Calculated properties

P63/mmc Ti3AlC2(0001) on C2/c Y2MoO6(010) by r2SCAN+rVV10 (remark: this method failed a lab check: work of separation) → work of separation W_sep 3.85 J/m2
P-3m1 PtS2(0001) on P-3m1 SrMg2Bi2(0001) by r2SCAN+rVV10 → work of separation W_sep 0.56 J/m2, shortest interatomic distance across the interface 2.58 Å
TbNiSb(110) covered by TlBiS₂(101̄4) by r2SCAN+rVV10 → work of separation W_sep 1.47 J/m2, shortest interatomic distance across the interface 2.32 Å
NbRh₃(111) covered by Pt(111) by r2SCAN+rVV10 → work of separation W_sep 5.06 J/m2, shortest interatomic distance across the interface 2.74 Å, contact potential 0.828 eV